DFT results

crystal & space group & system & theory & remark & result \\
\hline
C19H16N2O2S & P-1 & - & r²SCAN+rVV10 & - & electron effective mass at 19° from [110] 22 m₀ \\
Mg3Si6P8 & No. 212 & P vacancy, 24e site, x = 0.11, y = 0.14, z = 0.38, in the growth limit that most favours the defect & r²SCAN with HSE06 band edges & further charges may be stable & defect formation energy at the valence band maximum (q = +1) 0.74 eV; defect formation energy at the valence band maximum (q = 0) 2.00 eV; defect formation energy at the valence band maximum (q = -1) 3.53 eV \\